Calculated properties

r2SCAN gives Ta6RhPd (space group No. 200) a calculated band gap of 0.00 eV.

r2SCAN predicts that ZnMoO4·H2O (space group No. 15) has a formation energy of -1.66 eV/atom.

r2SCAN+U predicts that a random alloy of Ca0.75La0.25VO3 (space group Pnma) has a mixing energy of -9.0 meV/atom, an interaction parameter of -0.241 eV per shared site, a net spin moment of 0.00 μB/atom, a density of 4.90 g/cm³ and a volume above Vegard's law of 0.0 %.

HSE06 gives Cu2BeGeS4 (space group No. 82) (elements: metals) an energy of the cheapest swap of two unlike atoms of 0.66 eV.

optB86b-vdW gives PtCu3Al4 (space group No. 123) a volume of 13.7 Å³/atom.

LDA gives Pb3SeTe2 (space group No. 71) (biaxial ε∥ = +2%, (001) plane) an energy relative to the unstrained cell of 7.614 meV/atom and a mean in-plane stress, positive in tension of 1.880 GPa.

r2SCAN with HSE06 band edges predicts that Al at the Sn position in tetragonal perovskite strontium stannate (defect formation energy minimized over growth conditions) (remark: further charges may be stable) has a formation energy with Fermi level at valence band top (charge -1) of 2.73 eV.

r2SCAN predicts that MgTiNi2Bi2 (space group No. 122) (600 K) has a lattice thermal conductivity within one 100 nm grain (a) of 2.4 W/(m K), a lattice thermal conductivity within one 100 nm grain (b) of 2.4 W/(m K) and a lattice thermal conductivity within one 100 nm grain (c) of 2.3 W/(m K).